chalcopyrite lithium aluminum telluride; r2SCANh; cell volume V (16 atoms) 479.8 Å³; volume per atom 29.99 Å³
CrHfAs in P-62m, #189; HSE06 hybrid DFT; cell volume V 137.7 Å³; number of formula units Z 3
tin antimonide (SnSb) in P-3m1, #164; r2SCAN+rVV10; cell volume V 132.8 Å³; number of formula units Z 2
hexagonal dinickel phosphide; LAK; cell volume V 101.2 Å³; number of formula units Z 3